## hexagonal CsNiF₃ [P6₃/mmc, no. 194], ferromagnetic (0001) sheets with alternating magnetization
hybrid DFT (HSE06) results
remark: doubtful: it includes the strain energy of another functional's geometry
total energy relative to the FM-initialised calculation: 5.44 meV per Ni atom

## BaPtS2 [Cmcm]
r²SCAN + spin-orbit coupling results
remark: The undoped crystal's own electrons and holes change the coefficient by 10 μV/K or more up to 10¹⁹ per cm³ at 300 K, up to 10²⁰ at 600 K and up to 10²⁰ at 900 K, and the second set's often at heavier doping and lower temperature too. Those values, of which some even have their sign reversed, hang on the gap, and on giving electrons and holes the same relaxation time. r2SCAN usually makes a gap too narrow. HSE06 gives these bands a gap of 0.92 eV
σa/τ (undoped, 300 K): 0.034 ×10¹⁸ per Ω m s
σa/τ (undoped, 600 K): 0.86 ×10¹⁸ per Ω m s
σa/τ (undoped, 900 K): 3.3 ×10¹⁸ per Ω m s
intrinsic b-axis conductivity normalised by the relaxation time τ at 300 K: 0.029 ×10¹⁸ per Ω m s
intrinsic b-axis conductivity normalised by the relaxation time τ at 600 K: 0.45 ×10¹⁸ per Ω m s
intrinsic b-axis conductivity normalised by the relaxation time τ at 900 K: 1.3 ×10¹⁸ per Ω m s

## Pt₁₂In₃Bi [P4/mmm, no. 123]
DFT (r2SCAN) results
platinum 5d density of states at the Fermi energy per eV per platinum atom: 0.63
indium 5s density of states at the Fermi energy per eV per indium atom: 0.11
indium 5p density of states at the Fermi energy per eV per indium atom: 0.054
bismuth 6s density of states at the Fermi energy per eV per bismuth atom: 0.004
bismuth 6p density of states at the Fermi energy per eV per bismuth atom: 0.061

## Ca2CuO2F2 [I4/mmm], at 600 K
DFT (r2SCAN) results
κ_lat (a axis): 4.4 W/mK
κ_lat (b axis): 4.4 W/mK
κ_lat (c axis): 2.7 W/mK

## Sc₂MnIn [P4/mmm, no. 123]
DFT (r2SCAN) results
Fermi-level density of states: 0.82 per eV per atom

## Pt₂Cu₅Zn [Pbam, no. 55], neutral zinc-on-platinum antisite defect (Zn_Pt), supercell of 32 atoms
hybrid DFT (HSE06) results
near-Fermi-level density of states (DOS, window half-width ≈ 0.4 eV): 0.177 states/eV per atom

## Ta₃As [I-4, no. 82]
DFT (r2SCAN) results
intensity reflection coefficient at 450 nm: 52 %
intensity reflection coefficient at 550 nm: 53 %
intensity reflection coefficient at 633 nm: 56 %
intensity reflection coefficient at 650 nm: 56 %

## Mn₂TiGa [Fm-3m, no. 225]
DFT (r2SCAN) results
imaginary part of the interband dielectric function at 0.5 eV: 19
imaginary part of the interband dielectric function at 0.75 eV: 26
imaginary part of the interband dielectric function at 1 eV: 31
imaginary part of the interband dielectric function at 1.25 eV: 19
imaginary part of the interband dielectric function at 1.5 eV: 23
imaginary part of the interband dielectric function at 2 eV: 16

## K3BSe3 [C2/c]
hybrid DFT (HSE06) results
calculated Eg: 3.15 eV

## Na₂Ag₂CaCl₆ [C2/m, no. 12]
r²SCAN + spin-orbit coupling results
hole-band spin splitting: 0.00 meV
VB spin-splitting coefficient α: 0.00 eV Å
energy separation of the spin-split conduction bands: 0.00 meV
spin-splitting coefficient α for conduction electrons: 0.00 eV Å

## ScPdCuIn [F-43m, no. 216]
DFT (r2SCAN) results
imaginary part of the interband dielectric function at 3 eV: 7.9
imaginary part of the interband dielectric function at 5 eV: 9.2

## Sc2PtGe2 [C2/m]
hybrid DFT (HSE06) results
calculated Eg: 0.00 eV